First-principles data

| Crystal | Space group | Functional | Remark | Result |
|---|---|---|---|---|
| thallium lutetium selenide (TlLuSe2) | R-3m, No. 166 | r²SCAN+rVV10 | - | field gradient Vzz (Se) 2.63 ×10²¹ V/m²; field gradient's asymmetry (Se) 0.00 |
| Tl2NpI2Cl4 | C2/m, No. 12 | r²SCAN+rVV10 | - | site moments (Np) 2.87 μB |
| VGeP | P4/nmm, No. 129 | DFT-LDA | doubtful: it includes the strain energy of another functional's geometry | energy of formation -0.38 eV/atom |
| ScRu2Ge2 | I4/mmm | r2SCAN meta-GGA | - | electrons per atom (filled shells, Ge 4p) 2.9; band centre from the Fermi level (filled shells, Ge 4p) -3.68 eV |
| strontium lutetium oxide (SrLu2O4) | Cmcm, No. 63 | HSE06 hybrid DFT | - | computed widest gap near the Fermi level 4.700 eV; computed gap between filled and empty levels 4.700 eV |
| intermetallic SrScPt2Ga2 | P-3m1, No. 164 | DFT (PBEsol) | - | lowest optical phonon at the zone centre (negative if imaginary) 63.68 cm⁻¹; resistivity from phonons at 300 K (in the basal plane) 18.27 μΩ cm; resistivity from phonons at 300 K (along c) 60.98 μΩ cm; electron-phonon coupling constant λ 0.433; electrons' mean free path at 300 K 5.858 nm |
| Cs5Sb2Br12 | C2/m | r²SCAN+rVV10 | - | magnetisation 0.012 T; spin polarisation at Fermi level -32 % |
| Ag2HgGeSe2S2 | Fmm2, No. 42 | r²SCAN+rVV10 shifted to the HSE06 gap | - | refractive index at long wavelengths 2.90; electronic permittivity 8.42; refractive index at 589 nm 3.08; birefringence at long wavelengths 0.166; birefringence at 589 nm 0.226; onset of direct absorption at 1 per μm 0.86 eV |